DFT results

- ScGaAl2N4 (space group Cm): PET-OMAD-S (machine-learned potential) lowest optical phonon frequency at Γ (imaginary shown as negative) 171.5 cm-1, α_V/3 (300 K) 3.280 ppm/K, average Grüneisen parameter at room temperature 0.703, molar heat capacity at constant pressure and 300 K 136.80 J/(mol K), S_298.15 112.64 J/(mol K)